PET-OMAD-S (machine-learned potential) predicts that SnAs2Te4 [I-4m2] has a cell volume (Z = 2) of 405.2 Å³. DFT-r2SCAN gives titanium vanadium nickel silicide (TiV$_{2}$NiSi$_{2}$) [R$\bar{3}$m, No. 166] a cell volume (hexagonal axes) of 279.4 Å³, a number of atoms in the cell of 18 and a volume per atom of 15.52 Å³. r²SCAN+D3(BJ)-ATM gives BaHIS [P6$_{3}$mc, No. 186] a cell volume (8 atoms) of 267.5 Å³. DFT-r2SCAN gives WMn2Ga [Fm-3m] (remark: doubtful) a cell volume (Z = 4) of 226.9 Å³.